r2SCAN run on Ba2VO4 (I4/mmm) finished: unit cell volume = 212.3 Å³, number of atoms in the cell = 14, volume per atom = 15.16 Å³